First-principles data

r2SCAN predicts that ThGeTe [I4/mmm] has a total spin moment of 0.00 μB/formula unit. MS1 gives Pd₄Ni [I4/mmm] a net magnetic moment of 2.35 μB/formula unit. r2SCAN predicts that K₂Nb₂MoO₆ [Amm2] has a net moment of 0.00 μB/formula unit. HSE06 predicts that NaPrO₂ [I4₁/amd] (remark: other calculations of this phase find no net moment) has a magnetic moment of 2.0 μB/formula unit.